At the DFT (r2SCAN) level, TaVAl₂B₈ [Pmma] shows a volume of the unit cell of 204.0 Å³ and a number of atoms in the cell of 24. At the PET-OMat-S (machine-learned potential) level, TiTaGe₂Si₂ [F222] shows a conventional cell volume of 369.6 Å³, a number of atoms in the cell of 24 and a volume per atom of 15.40 Å³. At the DFT (PBE) level, PbHfS₃ [Pnma] shows a cell volume of 495.3 Å³, a number of atoms in the cell of 20 and a volume per atom of 24.77 Å³. According to DFT (r2SCAN), Cu₄Al₃ [R3] has a unit cell volume (hexagonal axes) of 268.7 Å³, a number of formula units Z of 3 and a volume per atom of 12.79 Å³. At the r2SCAN+D3(BJ) level, downeyite (selenium dioxide) shows a conventional cell volume of 348.1 Å³, a number of atoms in the cell of 24 and a volume per atom of 14.51 Å³. At the DFT (PBEsol) level, LiBOTe [Pmm2] shows a conventional cell volume (4 atoms) of 57.57 Å³ and a volume per atom of 14.39 Å³. At the r2SCAN+rVV10 level, GeSi₁₃C₁₄ [P3] shows a unit cell volume (Z = 1) of 291.5 Å³. According to DFT (r2SCAN), AlBP₂ [P3m1] has a volume of the conventional unit cell (8 atoms) of 127.7 Å³.